| crystal | symmetry | case | theory | remark | result | measured |
|---|---|---|---|---|---|---|
| CoO2 | I-42d | - | r2SCAN+U | - | site magnetic moment (max.) 2.80 Bohr magnetons; net magnetization 0.00 T; FM stabilisation energy against the most favourable competing order -657 meV per magnetic atom | - |
| MgGa2SnAs4 | I-42m | positive charge carriers (holes) | HSE06 with spin–orbit coupling | - | S at carrier concentration 1e+18 cm⁻³ and T = 300 K 448 uV/K; S at carrier concentration 1e+19 cm⁻³ and T = 300 K 261 uV/K; S at carrier concentration 1e+20 cm⁻³ and T = 300 K 110 uV/K; S at carrier concentration 1e+21 cm⁻³ and T = 300 K 42 uV/K | - |
| RbMgIrCl6 | P312 | (11-20) surface, 12.5 Å film | TASK | - | calculated lowest direct bandgap 1.665 eV | - |
| β-Si3N4 | P63/m | C on Si's site next to Ge on Si's site | HSE06 | the host may rearrange around C_Si–Ge_Si(-4); some electrons of C_Si–Ge_Si(-4) may be the host's own; C_Si–Ge_Si(-4) may not be converged | metastable (−3/−4) charge transition level above the VBM 4.78 eV; metastable (−3/−4) charge transition level below the CBM 1.00 eV | - |
| ScAlTeO6 | P-31c | - | r2SCAN shifted to the HSE06 gap | - | absorption threshold for vertical transitions at α = 1 μm⁻¹ 5.49 eV; calculated onset energy in excess of the band gap Eg 0.20 eV; absorption threshold for vertical transitions at α = 10 μm⁻¹ 5.95 eV; 589 nm absorption coefficient due to k-conserving transitions 0.00 per μm; ideal solar cell efficiency for a 0.5 μm thick absorber with direct absorption only 0.0 % | - |
| VMnCoGa | P-43m | - | r²SCAN | - | 11 component of the elastic stiffness tensor in Voigt notation 175 GPa; 12 component of the elastic stiffness tensor in Voigt notation 56.9 GPa; 44 component of the elastic stiffness tensor in Voigt notation 134 GPa | - |
| GeSi7O16 | P3_121 | - | r²SCAN | - | valence-band hole effective mass within the ab plane 35 m_e; effective mass of holes in the c direction 7.2 m_e | - |
| Ta3Fe7NiPt | P3m1 | - | r²SCAN | - | 11 component of the elastic stiffness tensor in Voigt notation 306 GPa; 12 component of the elastic stiffness tensor in Voigt notation 127 GPa; 13 component of the elastic stiffness tensor in Voigt notation 106 GPa; 33 component of the elastic stiffness tensor in Voigt notation 348 GPa; 44 component of the elastic stiffness tensor in Voigt notation 69.0 GPa; 14 component of the elastic stiffness tensor in Voigt notation 6.6 GPa | - |
| β-Ta2N(10-10)/CuAu-I-type MnPt(101) junction | - | - | r2SCAN+rVV10 | - | ideal work of separation (W_sep) 3.72 J/m2; minimum distance across the interface d_min 2.20 angstrom; work function difference (Ta2N minus MnPt) -0.837 eV | - |
| In4SnBi4 | I4/m | - | r2SCAN+rVV10 | - | E_f 0.10 eV per atom | - |
| LaSbTe | P4/nmm | - | r2SCAN+rVV10 | - | imaginary part of the interband dielectric function at 3 eV 10; imaginary part of the interband dielectric function at 5 eV 11 | - |
| tetragonal AlGaAs2(100) [zincblende (110)] on cubic CdS(110) | - | - | r2SCAN+rVV10 with HSE06 band edges | not checked against measurements | ΔEv (AlGaAs2 relative to CdS) 1.25 eV; ΔEc (AlGaAs2 relative to CdS) 0.89 eV | - |
| Nb5Mo4Al | P4/mmm | - | r²SCAN | metallic, and in good metals electrons carry most of the heat | B/G ratio 2.69; longitudinal wave velocity 5.94 km/s; speed of sound (transverse waves) 2.96 km/s; average sound velocity 3.32 km/s; Debye temperature 387 K; κph,min 1.0 W/(m·K) | - |
| BaYSe2F | P4/mmm | -1% biaxial strain in the (001) plane | r²SCAN | - | energy difference ΔE with respect to the unstrained lattice 2.632 meV per atom; average in-plane stress (tensile positive) -1.591 GPa | - |
| Sr(N3)2 | Fddd | - | r²SCAN | - | E_f -0.23 eV per atom | formation enthalpy = 8.8 kJ/mol (298 K) |
| C16H13Cl5CoN4 | P-1 | - | r2SCAN+rVV10 | - | formation energy relative to the convex hull 212 meV per atom; cohesive energy 4.94 eV per atom; density ρ 1.86 g cm⁻³ | - |